Simulation summary

CuZn(SeO3)2 in P21/c, No. 14 by r2SCAN+U → net magnetic moment μ 0.10 μ_B/atom
BaTi4O9 in Pmmn, No. 59, Ti_{i} by r2SCAN with HSE06 band edges (remark: further charges may be stable) → ZPL energy for hole capture by the +3 charge state 3.21 eV, Franck–Condon shift for hole capture at charge +3 0.84 eV, mean phonon energy of the q → q + 1 hole-capture transition with q = +3 77 meV, lower bound on the Huang–Rhys factor S for hole capture in charge state +3 11.0, classical barrier ΔEb for non-radiative hole capture in the +3 charge state 1.66 eV, peak emission energy Eem for hole capture at charge +3 (if radiative) 2.37 eV
Lu5Re2C7 in Cmmm by r²SCAN → formation energy -0.55 eV per atom
BiNiSbO6 in P42nm, No. 102 by r2SCAN+U → mean Bi Bader volume 12.5 Å³, mean Ni Bader volume 8.8 Å³, mean Sb Bader volume 9.1 Å³, mean O Bader volume 12.8 Å³
chalcopyrite BeSiN2 in I-42d, No. 122 by r²SCAN → largest squared electromechanical coupling factor for thickness-shear vibration 0.1 %, maximum e31,f 0.11 C m⁻², (e31,f²/ε)_max 0.2 GPa
gamma-TiCu in P4/nmm, gap: HSE06, wavelength: 248, period: 100, width: 30, height: 150 by Meep, on PBEsol → extinction ratio of the wire grid at 248 nm 29.1 dB, wire-grid polarizer transmittance at 248 nm 49 %
Sr3Al11 in C2/m, No. 12, Tl_{Al} (12-fold site), 1 in 22 by r²SCAN → cell length a 14.01 Å, b 10.44 Å, unit-cell edge length c 4.503 Å, average distance from the dopant site to its 12 nearest neighbors 3.252 Å, relative change in volume per atom 2.227 %
Cd2Zn5S7 in R3m, No. 160, H_{i}^{×}, 42-atom cell, from the pure elements by GGA-PBEsol → E_f 2.08 eV
Fe5Ti3O12 in P1, No. 1 by r2SCAN+U → energy above the ground-state hull 28 meV/atom, mass per unit volume 4.89 g cm⁻³
Au4Ga3Bi3 in P3m1, No. 156, -0.5% biaxial strain in the (0001) plane by HSE → cell volume per atom 23.4 Å3/atom
KNpVO6 in C2, No. 5 by r²SCAN → average electron effective mass 6.00 m₀
CaCrO4 in Imma, No. 74 by GGA-PBEsol → average electron effective mass 2.44 m₀
YMoSn in P4/nmm, No. 129 by r²SCAN → lowest zone-centre optic mode frequency (negative when imaginary) 28.07 cm-1
Ca5Ge3O11 in P-1, interstitial H, in the growth that favours it most by r2SCAN with HSE06 band edges → formation energy at the VBM for charge state +1 -2.15 eV, formation energy at the VBM for charge state -1 5.00 eV
cubic diamond (C), Cr_{i} by HSE → ZPL energy for hole capture by the -1 charge state 3.81 eV, Franck–Condon shift for hole capture at charge -1 0.15 eV, mean phonon energy of the q → q + 1 hole-capture transition with q = -1 112 meV, lower bound on the Huang–Rhys factor S for hole capture in charge state -1 1.3, classical barrier ΔEb for non-radiative hole capture in the -1 charge state 22.79 eV, PL band width W(300 K) for hole capture by the -1 state 0.31 eV
BaSn2O3 in C2/m by r2SCAN+rVV10 shifted to the HSE06 gap → refractive index at 589 nm approximately along c* 2.56, index of refraction along b at a wavelength of 589 nm 2.80, principal refractive index at 589 nm (4° from a) 3.38
K3NaW2O8 in C2/c by r2SCAN+SOC → spin-splitting energy ΔE (VB) 0.00 meV, linear-in-k valence-band spin-splitting parameter 0.00 eV Å, spin-orbit-induced spin splitting in the conduction band 0.00 meV, spin-splitting strength α in the conduction band 0.00 eV Å
MnSnF4 in P-1 by r2SCAN+U → electron effective mass for density of states calculations 0.68 m₀, effective density of states at the conduction band edge at 300 K 1.4e+19 cm⁻³, energy separation to the next conduction band of the same spin 0.61 eV, effective hole mass 6.3 m₀, density of states effective mass of holes 11 m₀, hole effective density of states (Nv) at 300 K 8.9e+20 cm⁻³
Bi2WO4(TeO3)2 in C2/c, No. 15, (100) surface plane by r²SCAN (remark: on (100), nearest to O) → r2SCAN E_act for H2_ads dissociation 1.06 eV, r2SCAN H2(g) dissociative chemisorption barrier 1.004 eV, r2SCAN transition-state energy for H2 dissociation 1.00 eV
C18H20N8O2Pd in P-1 by r2SCAN+rVV10 → per-atom electron population of the occupied N(2p) states 3.6, normalized first moment of the occupied N 2p projected density of states about the VBM -3.84 eV, per-atom electron population of the occupied H(1s) states 0.6, normalized first moment of the occupied H 1s projected density of states about the VBM -5.88 eV
LaPtSn2 in Cmcm, No. 63 by r²SCAN → Drude plasma energy ħΩ_p 3.40 eV, vF,rms 5.30 ×10⁵ m/s, bulk resistivity × electron mean free path 24.0 ×10⁻¹⁶ Ω m², minimum plasma frequency 2.67 eV, ωp,max 3.89 eV, ρλ product along the best axis 18.7 ×10⁻¹⁶ Ω m²
MoO3(100) on Ba3V2O8(01-12) by r2SCAN+rVV10 with HSE06 band edges → band offset VBM(film) − VBM(substrate) -1.81 eV, band offset CBM(film) − CBM(substrate) -3.95 eV
MgLu2HfO6 in R-3, No. 148 by optB86b-vdW (remark: doubtful: it includes the strain energy of another functional's geometry) → formation energy -3.53 eV per atom
Mn2RhS6 in C2/m, No. 12 by r2SCAN+rVV10 → net magnetic moment μ 0.58 μ_B/atom
Mg2CdZnTe4 in Pmm2, No. 25 by r2SCAN+D3(BJ)-ATM → mean electronic dielectric constant ε∞ 6.172, isotropically averaged refractive index n(λ → ∞) 2.484
Zn2AlIn3Si2N8 in C2 by SG4 → average electron effective mass 0.20 m₀
Zr2TeS3 in C2/m, No. 12 by r2SCAN+SOC (remark: The undoped crystal's own electrons and holes change the coefficient by 10 μV/K or more up to 10¹⁹ per cm³ at 300 K, up to 10²⁰ at 600 K and up to 10²⁰ at 900 K, and the second set's often at heavier doping and lower temperature too. Those values hang on the gap, and on giving electrons and holes the same relaxation time. r2SCAN usually makes a gap too narrow. HSE06 gives these bands a gap of 0.39 eV) → σ/τ (undoped, best-conducting axis, 300 K) 1.1 ×10¹⁸ per Ω m s, σ/τ (undoped, best-conducting axis, 600 K) 8.0 ×10¹⁸ per Ω m s, σ/τ (undoped, best-conducting axis, 900 K) 19 ×10¹⁸ per Ω m s, second-highest principal conductivity over scattering time at 300 K without doping 0.65 ×10¹⁸ per Ω m s, second-highest principal conductivity over scattering time at 600 K without doping 3.9 ×10¹⁸ per Ω m s, second-highest principal conductivity over scattering time at 900 K without doping 7.8 ×10¹⁸ per Ω m s
BaAgAu2Zn in I-4m2, No. 119 by r²SCAN → per-atom electron population of the occupied Zn(3d) states 10, DOS-weighted average of E − EF over occupied Zn 3d states -7.45 eV
Fm-3m SrO(100) on R-3m B(10-11) by r2SCAN+rVV10 with HSE06 band edges → band offset VBM(film) − VBM(substrate) -4.11 eV, band offset CBM(film) − CBM(substrate) -1.39 eV
Bi3CoO7 in Ama2, No. 40 by HSE → calculated minimum direct energy gap 1.36 eV, calculated Eg (with SOC) 1.37 eV, calculated min. direct gap (incl. SOC) 1.37 eV
SrCaTiPtO6 in I-4 by HSE → formation energy -2.41 eV per atom
V2W4Mo3 in P-3m1 by r²SCAN → colour parameter L* 80, CIELAB a* (+ red, − green) 2, CIELAB b* 1, C*ab 2